[DFT (PBEsol)] Hf2ZrCN [R3m]: cell volume V (hexagonal axes) = 215.4 Å³, number of formula units Z = 3
[DFT (r2SCAN)] Ag2IrWO6 [P-1]: unit-cell volume = 1160 Å³, number of atoms in the cell = 80, volume per atom = 14.50 Å³
[r2SCAN+D3(BJ)] Mg2SOCl2 [C2]: cell volume V = 221.4 Å³, number of formula units Z = 2
[r2SCAN+U] Sc2InPuO8 [Cmmm]: conventional cell volume (24 atoms) = 305.8 Å³, volume per atom = 12.74 Å³
[DFT (PBEsol)] AgAl7 [Fmmm]: volume of the conventional unit cell (32 atoms) = 521.6 Å³
[DFT (r2SCAN)] Cs6RhPd23Te12 [Cm]: unit cell volume (84 atoms) = 2124 Å³
[DFT (PBE)] CuAu-ordered In0.5Ga0.5Sb [P-4m2]: unit cell volume = 132.8 Å³, number of atoms in the cell = 4
[DFT (LDA)] MgSb2F8 [C2/m] (remark: doubtful: it relaxed to a cell whose proportions differ from the given one's by over 8%): unit cell volume = 296.4 Å³, number of formula units Z = 2
[PET-OMat-S (machine-learned potential)] La2ScInN [P4/mmm]: conventional cell volume (5 atoms) = 121.3 Å³
[DFT (r2SCAN)] Ti2FeCo [Fm-3m]: cell volume V (Z = 4) = 211.8 Å³
[hybrid DFT (HSE06)] MgHfPt2 [Fm-3m]: cell volume = 269.9 Å³, number of formula units Z = 4
[DFT (r2SCAN)] Bi4O4Te3 [Amm2]: conventional cell volume (22 atoms) = 488.6 Å³
[DFT (r2SCAN)] ZrRuFeSn [F-43m]: unit cell volume = 254.0 Å³, number of formula units Z = 4
[r2SCAN+rVV10] Li4Ag4Sn [I4/mmm]: unit cell volume (18 atoms) = 300.8 Å³, volume per atom = 16.71 Å³
[DFT (r2SCAN)] TmScTeS2 [Imm2]: conventional cell volume = 270.4 Å³, number of formula units Z = 2
[DFT (r2SCAN)] CsRb4CuSb2 [R-3m]: conventional cell volume (hexagonal axes, Z = 3) = 979.3 Å³, volume per atom = 40.80 Å³
[PET-OMat-S (machine-learned potential)] HfTa3O8 [C2/m]: cell volume = 292.5 Å³, number of atoms in the cell = 24
[PW91] Y2C [R-3m]: unit cell volume (hexagonal axes, 9 atoms) = 206.9 Å³
[DFT (PBEsol)] CuTa3O8 [Pmmn]: unit cell volume (24 atoms) = 311.7 Å³
[r2SCAN+rVV10] grossular (Ca3Al2Si3O12): volume of the unit cell (Z = 8) = 1650 Å³
[GFN1-xTB (tight binding)] CuAu-ordered GaInP2: unit cell volume = 96.24 Å³, number of formula units Z = 1
[rVV10] CTe2 [Cmce]: volume of the conventional unit cell (Z = 4) = 394.9 Å³
[revTPSS] NaAg2 [Fd-3m]: unit-cell volume = 487.4 Å³, number of atoms in the cell = 24
[WC] L12-ordered FeAu3 (remark: not the ground state): conventional cell volume (4 atoms) = 64.78 Å³